Calculated properties

We ran r2SCAN on Hf2PdSb3 in P-4m2 and found that its plasma energy is 3.96 eV, its rms Fermi velocity ⟨v_F²⟩^(1/2) is 5.39 ×10⁵ m/s, its product of electrical resistivity ρ and carrier mean free path λ is 19.8 ×10⁻¹⁶ Ω m², its min. plasma freq. is 1.66 eV, its maximum plasma frequency is 4.71 eV and its best-axis ρλ is 14.9 ×10⁻¹⁶ Ω m².